{"compound": "hafnium niobium carbide (HfNbC2)", "space_group": "P-3m1", "system": "same cell size and shape as TaNbC2", "method": "GGA-PBEsol", "room-temperature resistivity [μΩ·cm]": 45}
{"compound": "CsCl-type PdIn", "method": "GGA-PBEsol", "room-temperature resistivity [μΩ·cm]": 12}
{"compound": "titanium tantalum germanide (TiTaGe2)", "space_group": "P4mm", "system": "same cell size and shape as TiMoGe2", "method": "GGA-PBEsol", "room-temperature resistivity [μΩ·cm]": 13}
{"compound": "B2 RhAl", "system": "at 6 GPa", "method": "GGA-PBEsol", "room-temperature resistivity [μΩ·cm]": 4}
{"compound": "molybdenum nickel boride (MoNiB2)", "space_group": "Amm2", "method": "r²SCAN", "room-temperature resistivity [μΩ·cm]": 31}
{"compound": "Nb2MoN3", "space_group": "P-6m2", "method": "GGA-PBEsol", "room-temperature resistivity [μΩ·cm]": 43}
{"compound": "intermetallic TaCoNiAl", "space_group": "P4mm", "method": "GGA-PBEsol", "room-temperature resistivity [μΩ·cm]": 20}
{"compound": "lanthanum osmium silicide (LaOs2Si2)", "space_group": "I4/mmm", "method": "GGA-PBEsol", "room-temperature resistivity [μΩ·cm]": 17}
{"compound": "LiPd", "space_group": "P-6m2", "method": "GGA-PBEsol", "room-temperature resistivity [μΩ·cm]": 4}
{"compound": "YRu2Si2", "space_group": "I4/mmm", "method": "GGA-PBEsol", "room-temperature resistivity [μΩ·cm]": 15}